DFT results

* Pt5Te6 (R-3m): r²SCAN+D4 shear elastic modulus 31 GPa, tensile modulus 79 GPa